Simulation summary

When Zr5O2 in C2/c, no. 15 is calculated with DFT-r2SCAN, the volume of the conventional unit cell (28 atoms) is 478.8 Å³.

We ran rev-vdW-DF2 on ScS3 in P21/m, no. 11 and found that its volume of the conventional unit cell (8 atoms) is 139.4 Å³.

We ran r2SCAN0 on Ba9Ca17ScO27 in P3m1, no. 156 and found that its volume of the conventional unit cell (54 atoms) is 844.6 Å³ and its volume per atom is 15.64 Å³.

We ran DFT-r2SCAN on Mg3LaY2Zn6In3 in C2, no. 5 and found that its volume of the conventional unit cell (30 atoms) is 642.3 Å³.

We ran r2SCAN+SOC on Ca2PtAu in Amm2 and found that its volume of the conventional unit cell (8 atoms) is 190.8 Å³.

We ran DFT-r2SCAN on Ru2InGa4Al in Pnnm, no. 58 and found that its volume of the conventional unit cell (16 atoms) is 290.4 Å³.

We ran DFT-r2SCAN on MnPd4Al in Cmmm and found that its volume of the conventional unit cell is 175.2 Å³ and its number of atoms in the cell is 12.

When H3SeBr in R3m, no. 160 is calculated with DFT (LDA) (remark: doubtful: it relaxed to a cell whose proportions differ from the given one's by over 8%), the volume of the conventional unit cell (hexagonal axes, 15 atoms) is 221.8 Å³.

We ran DFT-r2SCAN on CaAuGe in Pnma and found that its volume of the conventional unit cell is 252.2 Å³, its number of formula units Z is 4 and its volume per atom is 21.02 Å³.

We ran DFT-HSE06 on LaCuO3 in Pbcm, no. 57 and found that its volume of the conventional unit cell is 276.6 Å³, its number of atoms in the cell is 20 and its volume per atom is 13.83 Å³.

We ran DFT-PBE on clausthalite (lead selenide) and found that its volume of the conventional unit cell is 240.4 Å³, its number of atoms in the cell is 8 and its volume per atom is 30.05 Å³.

When LuY3O6 in R-3 is calculated with DFT-PBE, the volume of the conventional unit cell (hexagonal axes, 60 atoms) is 897.6 Å³ and the volume per atom is 14.96 Å³.